anti-PbCl2-type Rb$_{2}$S by r2SCAN+rVV10 (remark: without LO-TO splitting) -> highest zone-center phonon frequency 200 cm-1
hafnium titanium silicide (HfTiSi) in P4/nmm, no. 129 by HSE06 (remark: without LO-TO splitting) -> highest zone-center phonon frequency 373 cm-1